Compound & Space group & System & Method & Remark & Result \\
\hline
Li4SmEr3Se8 & R-3m & - & r²SCAN shifted to the HSE06 gap & - & RI (long-wavelength limit) 2.48; electronic part of the relative permittivity (εel) 6.13; n(589 nm) 2.65; double refraction at long wavelengths 0.112; birefringence Δn at 589 nm 0.154; direct-transition absorption onset at α = 1 × 10⁴ cm⁻¹ 3.45 eV \\
amorphous HZO (Hf:Zr = 90:10) & - & - & r²SCAN+rVV10 & a learned potential made the glass & high-frequency dielectric constant 4.49; static dielectric constant κ 22.4 \\
BaCu2O2 & I41/amd & - & DFT-r2SCAN & - & Cu–O nearest-neighbor distance 1.83 Å; Ba–O nearest-neighbor distance 2.63 Å \\
Mg₂Al₂Se₅ & No. 164 & - & r²SCAN + SOC & - & intrinsic S at T = 900 K (DOS scattering model) -924 μV/K \\
Bi₃SbO₇ & No. 2 & O vacancy (V_O), Wyckoff position 2i (0.47, 0.38, 0.18), at the chemical potential limit that most favours the defect & r²SCAN with HSE06 band edges & further charges may be stable & defect formation energy at mid-gap 0.57 eV \\
CuZn₂Au₃Si₂Te₈ & No. 81 & - & perturbation theory (r²SCAN) & - & electronic dielectric constant supplied to AMSET 13.3 \\
Ti₅Mo₃ & No. 25 & - & DFT-r2SCAN & - & incompressibility 150 GPa \\
BiMgIO₆ & No. 149 & absolute temperature 300 K & DFT-r2SCAN & - & median mean free path of heat-carrying phonons 24 nm; thermal-conductivity-weighted median phonon group velocity 2.4 km/s; median lifetime of heat-carrying phonons 9.6 ps \\
Hf2Ti2C3 & C2/m & - & DFT-r2SCAN & - & avg. Bader vol. (Hf) 13.8 Å^3; avg. Bader vol. (Ti) 10.7 Å^3; avg. Bader vol. (C) 14.0 Å^3 \\
Ca2Pd2Ge & Fdd2 & holes & HSE06 + SOC & - & Seebeck coefficient S at T = 300 K and doping concentration 1e+18 cm⁻³ -21 μV/K; Seebeck coefficient S at T = 300 K and doping concentration 1e+19 cm⁻³ -20 μV/K; Seebeck coefficient S at T = 300 K and doping concentration 1e+20 cm⁻³ -6 μV/K; Seebeck coefficient S at T = 300 K and doping concentration 1e+21 cm⁻³ 23 μV/K \\
Ca3V10O25 & P1 & - & r²SCAN+U & - & convex hull distance ΔE_hull 56 meV per atom; ρ_calc 3.56 g/cc \\
Ba2NiPuO6 & Fm-3m & - & r²SCAN+U & - & Ni–O nearest-neighbor distance 2.07 Å; Pu–O nearest-neighbor distance 2.07 Å; Ba–O nearest-neighbor distance 2.93 Å \\